| crystal | symmetry | method | result |
|---|---|---|---|
| ScTi₂B₂N₂ | P6₃/mmc, #194 | r2SCAN | magnetic moment 0.00 μB per formula unit |
| PbMnZrO5 | P4/nmm | r²SCAN+U+rVV10 | net magnetic moment 3.00 μB/formula unit |
| Bi₈Te₉ | R3̄m, #166 | r²SCAN+rVV10 | magnetic moment per formula unit 0.00 μB |
| Rb3La2CeO6 | C2/m | r²SCAN+U | net moment 1.00 μB/formula unit |